DFT results

We ran SevenNet-l3i5 (machine-learned potential) on BaPdPbSi<sub>2</sub> (space group I4mm) and found that its isotropic shear modulus μ (Hill approximation) is 19.26 GPa, its E<sub>Hill</sub> is 52.00 GPa, its elastic tensor component C<sub>11</sub> is 96.73 GPa, its elastic tensor component C<sub>12</sub> is 41.73 GPa, its elastic tensor component C<sub>13</sub> is 45.56 GPa and its elastic tensor component C<sub>33</sub> is 67.36 GPa.
We ran PBEsol on HgAsP (space group R3m) and found that its isotropic shear modulus μ (Hill approximation) is 13.65 GPa, its E<sub>Hill</sub> is 35.25 GPa, its elastic tensor component C<sub>11</sub> is 93.18 GPa, its elastic tensor component C<sub>12</sub> is 21.76 GPa, its elastic tensor component C<sub>13</sub> is 13.59 GPa and its elastic tensor component C<sub>33</sub> is 24.18 GPa.
When Y<sub>6</sub>Lu<sub>2</sub>O (space group Fm-3m) is calculated with SevenNet-l3i5 (machine-learned potential), the isotropic shear modulus μ (Hill approximation) is 10.08 GPa, the E<sub>Hill</sub> is 28.27 GPa, the elastic tensor component C<sub>11</sub> is 59.44 GPa, the elastic tensor component C<sub>12</sub> is 42.48 GPa, the elastic tensor component C<sub>44</sub> is 11.31 GPa and the highest Γ-point phonon frequency of the simulation cell is 375.7 1/cm.
We ran PET-OMAD-S+D3(BJ) (machine-learned potential) on CsIBr2 (space group R-3m) and found that its isotropic shear modulus μ (Hill approximation) is 7.40 GPa, its E<sub>Hill</sub> is 19.04 GPa, its elastic tensor component C<sub>11</sub> is 27.42 GPa, its elastic tensor component C<sub>12</sub> is 10.11 GPa, its elastic tensor component C<sub>13</sub> is 4.35 GPa and its elastic tensor component C<sub>33</sub> is 41.63 GPa.
When MgBeGe<sub>2</sub>P<sub>4</sub> (space group I-4) is calculated with PET-OMAD-S (machine-learned potential), the isotropic shear modulus μ (Hill approximation) is 39.11 GPa, the E<sub>Hill</sub> is 100.3 GPa, the elastic tensor component C<sub>11</sub> is 111.0 GPa, the elastic tensor component C<sub>12</sub> is 58.50 GPa, the elastic tensor component C<sub>13</sub> is 59.08 GPa and the elastic tensor component C<sub>33</sub> is 116.0 GPa.
When KSrP (space group R-3m) is calculated with PBEsol, the isotropic shear modulus μ (Hill approximation) is 14.13 GPa, the E<sub>Hill</sub> is 36.25 GPa, the elastic tensor component C<sub>11</sub> is 44.87 GPa, the elastic tensor component C<sub>12</sub> is 18.84 GPa and the elastic tensor component C<sub>13</sub> is 18.17 GPa.
We ran SevenNet-0 (machine-learned potential) on Co<sub>2</sub>TiCu<sub>2</sub> (space group R-3m) and found that its isotropic shear modulus μ (Hill approximation) is 17.03 GPa, its E<sub>Hill</sub> is 48.37 GPa, its elastic tensor component C<sub>11</sub> is 121.6 GPa, its elastic tensor component C<sub>12</sub> is 70.60 GPa, its elastic tensor component C<sub>13</sub> is 98.34 GPa and its elastic tensor component C<sub>33</sub> is 186.8 GPa.
When Nb3Mo (space group P4/mmm) is calculated with PET-OMAD-S (machine-learned potential), the isotropic shear modulus μ (Hill approximation) is 34.90 GPa, the E<sub>Hill</sub> is 98.04 GPa, the highest Γ-point phonon frequency of the simulation cell is 239.3 1/cm, the ν<sub>H</sub> is 0.405, the longitudinal sound speed in the polycrystalline material is 4.860 km s⁻¹ and the polycrystalline shear wave velocity is 1.947 km s⁻¹.
We ran LDA on BaMg<sub>3</sub>O<sub>4</sub> (space group Pm-3m) and found that its isotropic shear modulus μ (Hill approximation) is 65.25 GPa, its E<sub>Hill</sub> is 165.7 GPa, its highest Γ-point phonon frequency of the simulation cell is 594.1 1/cm, its ν<sub>H</sub> is 0.270, its longitudinal sound speed in the polycrystalline material is 6.945 km s⁻¹ and its polycrystalline shear wave velocity is 3.901 km s⁻¹.
When MgCdHg<sub>2</sub>S<sub>4</sub> (space group P3m1) is calculated with MACE-MPA-0 (machine-learned potential), the isotropic shear modulus μ (Hill approximation) is 15.22 GPa, the E<sub>Hill</sub> is 41.50 GPa, the elastic tensor component C<sub>11</sub> is 71.46 GPa, the elastic tensor component C<sub>12</sub> is 43.83 GPa, the elastic tensor component C<sub>13</sub> is 35.26 GPa and the elastic tensor component C<sub>33</sub> is 83.41 GPa.
We ran LDA on monosilane (space group I-43m) and found that its isotropic shear modulus μ (Hill approximation) is 3.49 GPa, its E<sub>Hill</sub> is 9.17 GPa, its elastic tensor component C<sub>11</sub> is 8.64 GPa, its elastic tensor component C<sub>12</sub> is 7.96 GPa and its elastic tensor component C<sub>44</sub> is 10.07 GPa.
When Sc<sub>2</sub>GaAlN<sub>4</sub> (space group P3m1) is calculated with PET-OMAD-S (machine-learned potential), the isotropic shear modulus μ (Hill approximation) is 60.35 GPa, the E<sub>Hill</sub> is 160.7 GPa, the elastic tensor component C<sub>11</sub> is 252.3 GPa, the elastic tensor component C<sub>12</sub> is 115.3 GPa, the elastic tensor component C<sub>13</sub> is 122.2 GPa and the elastic tensor component C<sub>33</sub> is 210.8 GPa.